Calculated properties

VTaTiC$_2$ in R3m
functional: r2SCAN meta-GGA
average DOS within approximately ±0.2 eV of the Fermi level: 0.367 states/eV per atom
Drude plasma energy ħω_p averaged over directions: 2.545 eV
ħω_p,ab: 2.466 eV
Drude plasma frequency for light polarized along c: 2.695 eV
direction-averaged ρλ: 23.43 10⁻¹⁶ Ω m²
(ρλ)_ab: 24.13 10⁻¹⁶ Ω m²

RuMoN in P4/nmm
functional: vdW-DF
average DOS within approximately ±0.2 eV of the Fermi level: 0.711 states/eV per atom

Mo$_2$W$_5$(1 0 0) surface in Fmmm, film thickness 4.7 Å
functional: r2SCAN meta-GGA
average DOS within approximately ±0.2 eV of the Fermi level: 0.825 states/eV per atom

cubic ZrC, biaxial ε$_∥$ = -1.5%, (001) plane
functional: DFT (PBEsol)
average DOS within approximately ±0.2 eV of the Fermi level: 0.149 states/eV per atom
Drude plasma energy ħω_p averaged over directions: 3.250 eV
ħω_p,ab: 3.278 eV
Drude plasma frequency for light polarized along c: 3.194 eV
direction-averaged ρλ: 30.23 10⁻¹⁶ Ω m²
(ρλ)_ab: 30.19 10⁻¹⁶ Ω m²

AuLuGe in P6$_3$mc, P = 12 GPa
functional: revPBE
average DOS within approximately ±0.2 eV of the Fermi level: 0.147 states/eV per atom

Rb in Im-3m
functional: r2SCAN meta-GGA
average DOS within approximately ±0.2 eV of the Fermi level: 0.819 states/eV per atom
mean carrier speed at the Fermi energy: 8.249 10⁵ m/s
Drude plasma energy ħω_p averaged over directions: 3.830 eV
direction-averaged ρλ: 26.34 10⁻¹⁶ Ω m²
measured: plasma energy = 3.65 eV (from optical plasma edge, core polarisation neglected)

Al$_5$RuW$_2$ in P4/mmm
functional: LAK
average DOS within approximately ±0.2 eV of the Fermi level: 0.506 states/eV per atom

Zr$_2$TaC$_2$N in P3m1
functional: DFT (PBEsol)
average DOS within approximately ±0.2 eV of the Fermi level: 0.300 states/eV per atom
G$_{Hill}$: 182.5 GPa
Young's modulus E in the Hill approximation: 447.6 GPa
c$_{11}$: 506.8 GPa
c$_{12}$: 142.1 GPa
c$_{13}$: 170.7 GPa

MoWCSi in P3m1, biaxial ε$_∥$ = +1%, (0001) plane
functional: DFT (PBEsol)
average DOS within approximately ±0.2 eV of the Fermi level: 0.343 states/eV per atom
mean carrier speed at the Fermi energy: 4.346 10⁵ m/s
strain energy per atom: 3.620 meV per atom
mean in-plane stress (negative in compression): 4.805 GPa

beta1-AlCu$_3$ in Fm-3m, +2.4% (001) biaxial strain, out-of-plane dimension fixed
functional: LDA (VWN)
average DOS within approximately ±0.2 eV of the Fermi level: 0.271 states/eV per atom
mean carrier speed at the Fermi energy: 11.82 10⁵ m/s

Ge
functional: DFT (PBEsol)
average DOS within approximately ±0.2 eV of the Fermi level: 0.018 states/eV per atom
G$_{Hill}$: 48.07 GPa
Young's modulus E in the Hill approximation: 116.6 GPa
ΔE relative to the 2H diamond structure: -16.87 meV per atom
Poisson's ratio (Hill): 0.213
H$_V$ (empirical estimate): 7.259 GPa
measured: shear modulus = 52 GPa (300 K), Young's modulus = 128 GPa, Poisson's ratio = 0.28, microindentation hardness = 800 kgf/mm² (single crystal)

Cd$_2$BaSb$_2$ in P-3m1
functional: DFT (PBEsol)
remark: doubtful
average DOS within approximately ±0.2 eV of the Fermi level: 0.034 states/eV per atom